First-principles data

1. SnZnNa2Cl6 (R3), at the lattice parameters of Na2CdSnCl6: PET-MAD-S 1.6 (machine-learned potential) minimum optical phonon frequency ω_min at the Γ point (imaginary modes negative) 37.67 cm-1
2. NbIr3 (Pm-3m): PET-MAD-S 1.6 (machine-learned potential) minimum optical phonon frequency ω_min at the Γ point (imaginary modes negative) 126.3 cm-1
3. PbSn4 (P-3m1): MACE-MPA-0 (machine-learned potential) minimum optical phonon frequency ω_min at the Γ point (imaginary modes negative) 16.28 cm-1
4. Al2ScB6 (P6/mmm): PET-OMat-S (machine-learned potential) minimum optical phonon frequency ω_min at the Γ point (imaginary modes negative) 182.9 cm-1
5. Pt3Cu2Ge (Cmmm): PBEsol minimum optical phonon frequency ω_min at the Γ point (imaginary modes negative) 41.18 cm-1
6. PtSnSe (Pca21): PET-MAD-S 1.6 (machine-learned potential) minimum optical phonon frequency ω_min at the Γ point (imaginary modes negative) 79.77 cm-1, Tr(κ_L)/3 at 300 K 11.19 W/mK, average lattice thermal conductivity of the isotopically pure crystal at 300 K 11.40 W/mK
7. bismuth tungstate (Bi2WO6) (Aea2), uniaxial strain ∥ [010]: -2.25%, transverse dimensions constant: PBEsol minimum optical phonon frequency ω_min at the Γ point (imaginary modes negative) -57.31 cm-1, average high-frequency dielectric constant 6.460, static refractive index n(0) averaged over directions 2.542
8. Al3P2Sb (I-4m2), +1% uniaxial strain along [001]: r2SCAN minimum optical phonon frequency ω_min at the Γ point (imaginary modes negative) 91.11 cm-1, Tr(κ_L)/3 at 300 K 34.55 W/mK, κ_L (⊥ c, 300 K) 40.45 W/mK, average lattice thermal conductivity of the isotopically pure crystal at 300 K 35.09 W/mK
9. InY2AlN4 (I-4): MACE-MPA-0+D3(BJ) (machine-learned potential) minimum optical phonon frequency ω_min at the Γ point (imaginary modes negative) 130.5 cm-1
10. Sn2BaRb2Te4 (C2/m): HSE06 minimum optical phonon frequency ω_min at the Γ point (imaginary modes negative) 35.97 cm-1
11. Ga2In4P3As3 (P3m1), under 1 GPa: PBEsol (remark: doubtful: differences from other cells or methods may come from unequal k-meshes, smearings or other settings) minimum optical phonon frequency ω_min at the Γ point (imaginary modes negative) 30.16 cm-1
12. In2MgSeS3 (P1): r2SCAN minimum optical phonon frequency ω_min at the Γ point (imaginary modes negative) 78.21 cm-1, average high-frequency dielectric constant 5.093, static refractive index n(0) averaged over directions 2.257
13. ordered Cd2PbSe1.5S0.5Te (C2): r2SCAN minimum optical phonon frequency ω_min at the Γ point (imaginary modes negative) 16.60 cm-1
14. Sn2SiS2Se4 (P3m1), on the lattice of Sn2GeS2Se4: rVV10 minimum optical phonon frequency ω_min at the Γ point (imaginary modes negative) 20.79 cm-1
15. ordered Cd0.75Zn0.25S0.75Te0.25 (Pm): MACE-MPA-0+D3(BJ) (machine-learned potential) minimum optical phonon frequency ω_min at the Γ point (imaginary modes negative) 36.47 cm-1
16. AgMgCsTe2 (I-4m2): PBEsol minimum optical phonon frequency ω_min at the Γ point (imaginary modes negative) 45.03 cm-1, average high-frequency dielectric constant 6.354, Tr(κ_L)/3 at 300 K 0.725 W/mK, κ_L (⊥ c, 300 K) 0.892 W/mK, lattice thermal conductivity parallel to c (300 K) 0.391 W/mK, average lattice thermal conductivity of the isotopically pure crystal at 300 K 0.734 W/mK
17. BaAgSb (P63/mmc): PBEsol minimum optical phonon frequency ω_min at the Γ point (imaginary modes negative) 53.55 cm-1
18. HfBa2S2Se2 (I4/mmm), biaxially strained by +1.2% in the (001) plane: PBEsol minimum optical phonon frequency ω_min at the Γ point (imaginary modes negative) 52.80 cm-1
19. AlGaSrTe4 (P4/nbm): r2SCAN minimum optical phonon frequency ω_min at the Γ point (imaginary modes negative) 43.02 cm-1
20. SrCu2S2 (I4/mmm): PET-MAD-S 1.6 (machine-learned potential) minimum optical phonon frequency ω_min at the Γ point (imaginary modes negative) 80.94 cm-1
21. TaGe (I4_1md): HSE06 minimum optical phonon frequency ω_min at the Γ point (imaginary modes negative) 87.92 cm-1
22. FeRuZrSi (F-43m): SevenNet-0 (machine-learned potential) minimum optical phonon frequency ω_min at the Γ point (imaginary modes negative) 81.64 cm-1
23. h-Al2Ti, sheared by +6.75% between the [100] and [001] axes: PBEsol minimum optical phonon frequency ω_min at the Γ point (imaginary modes negative) 216.3 cm-1
24. NiCuMoTi3 (I4/mmm), biaxially strained by +1% in the (110) plane: CHGNet 0.3.0 (machine-learned potential) minimum optical phonon frequency ω_min at the Γ point (imaginary modes negative) -28.90 cm-1
25. InGa3P2As2 (Pm): PET-OMat-S (machine-learned potential) minimum optical phonon frequency ω_min at the Γ point (imaginary modes negative) 39.41 cm-1
26. Al2Ru3Mo (P4/mmm): SG4 minimum optical phonon frequency ω_min at the Γ point (imaginary modes negative) 122.6 cm-1
27. CuK3C4N4 (R3c): r2SCAN+D3(BJ)-ATM minimum optical phonon frequency ω_min at the Γ point (imaginary modes negative) 47.77 cm-1, average high-frequency dielectric constant 2.522, static refractive index n(0) averaged over directions 1.588, Δn (n_e − n_o) -0.010; vs experiment: refractive index = 1.5215 (at 589 nm, 298 K)
28. ZnAg2SiTe4 (I-4): vdW-DF-C09 minimum optical phonon frequency ω_min at the Γ point (imaginary modes negative) 22.80 cm-1
29. Y2Au2In (Cmmm): LDA minimum optical phonon frequency ω_min at the Γ point (imaginary modes negative) 69.17 cm-1
30. GaCl (Cmcm), +1.6% uniaxial strain along [001], other dimensions held: optB88-vdW minimum optical phonon frequency ω_min at the Γ point (imaginary modes negative) 56.76 cm-1
31. RbSnSb (R3m): HSE06 minimum optical phonon frequency ω_min at the Γ point (imaginary modes negative) 56.39 cm-1
32. AlSc4C2Sb (P-6m2): MACE-MPA-0 (machine-learned potential) minimum optical phonon frequency ω_min at the Γ point (imaginary modes negative) 64.20 cm-1